{"formula": "BaYCuTe2Se", "sg": "Cmc21", "xc": "r2SCAN meta-GGA", "unit cell volume [Å³]": 722.1, "number of atoms in the cell": 24}
{"formula": "ScMg3Rh4", "sg": "R-3m", "xc": "r2SCAN meta-GGA", "unit cell volume (hexagonal axes, Z = 3) [Å³]": 363.8}
{"formula": "Ba3PdZn3", "sg": "C2/m", "xc": "r2SCAN meta-GGA", "unit cell volume (Z = 4) [Å³]": 862.7, "volume per atom [Å³]": 30.81}
{"formula": "W4Fe2B", "sg": "Fd-3m", "xc": "DFT (PBE)", "unit cell volume [Å³]": 1499, "number of formula units Z": 16}
{"formula": "Sc3Pb", "sg": "P63/mmc", "xc": "DFT (PBEsol)", "unit cell volume [Å³]": 181.9, "number of formula units Z": 2}
{"formula": "NaTl4O2Br", "sg": "C2/c", "xc": "r2SCAN+rVV10", "unit cell volume [Å³]": 787.8, "number of formula units Z": 4}
{"formula": "Mn2Fe3Co3", "sg": "Pmm2", "xc": "MEAM (force field)", "unit cell volume (Z = 1) [Å³]": 93.20}
{"formula": "AuPSe2", "sg": "Pm", "xc": "rev-vdW-DF2", "unit cell volume (Z = 1) [Å³]": 98.27}
{"formula": "In2GaAlAs4", "sg": "R3m", "xc": "PBEsol+D3", "unit cell volume (hexagonal axes, 24 atoms) [Å³]": 608.0}
{"formula": "NiPSe", "sg": "P3m1", "xc": "BEEF-vdW", "unit cell volume (3 atoms) [Å³]": 52.06, "volume per atom [Å³]": 17.35}
{"formula": "BaPdF6", "sg": "R-3", "xc": "r2SCAN meta-GGA", "unit cell volume (hexagonal axes) [Å³]": 337.2, "number of atoms in the cell": 24}
{"formula": "Hf2Zr2Al3", "sg": "P6/mmm", "xc": "DFT-LDA", "unit cell volume (Z = 1) [Å³]": 129.0}